1. Hf2MoGa5 (I4/mmm): r²SCAN intensity reflection coefficient at 450 nm 52 %, intensity reflection coefficient at 550 nm 55 %, intensity reflection coefficient at 633 nm 58 %, intensity reflection coefficient at 650 nm 59 %
2. Ti4NbRu3 (Pmmm): r²SCAN intensity reflection coefficient at 450 nm 56 %, intensity reflection coefficient at 550 nm 60 %, intensity reflection coefficient at 633 nm 60 %, intensity reflection coefficient at 650 nm 60 %
3. BaCuSb2 (Cmcm): r2SCAN+rVV10 intensity reflection coefficient at 450 nm 43 %, intensity reflection coefficient at 550 nm 41 %, intensity reflection coefficient at 633 nm 44 %, intensity reflection coefficient at 650 nm 45 %
4. Y4Si3 (I-43d): r²SCAN intensity reflection coefficient at 450 nm 37 %, intensity reflection coefficient at 550 nm 47 %, intensity reflection coefficient at 633 nm 48 %, intensity reflection coefficient at 650 nm 49 %
5. Ni6SnAs (P4/mmm): r²SCAN intensity reflection coefficient at 450 nm 51 %, intensity reflection coefficient at 550 nm 62 %, intensity reflection coefficient at 633 nm 68 %, intensity reflection coefficient at 650 nm 69 %